First-principles data

Compound, Symmetry, Functional, Result
tetragonal strontium dioxide (SrO2), I4/mmm, r2SCAN0, conventional cell volume (6 atoms) 82.02 Å³; volume per atom 13.67 Å³
goethite (HFeO2), Pnma, DFT-PBE, volume of the unit cell 141.2 Å³; number of formula units Z 4
orthorhombic lanthanum indium sulfide (LaInS3), Pnma, PET-OMat-S (machine-learned potential), cell volume V 478.5 Å³; number of formula units Z 4; volume per atom 23.93 Å³
tetragonal CuTaGeSi, P4/nmm, optB88-vdW, unit cell volume 120.3 Å³; number of atoms in the cell 8